Computed values

Task: estimate the r²SCAN result for SrSn2Sb2 [P-3m1, No. 164].
Answer: formation energy from the elements -0.32 eV/atom

Task: estimate the r²SCAN result for EuCuSi [Pnma, No. 62].
Answer: formation energy from the elements -0.45 eV/atom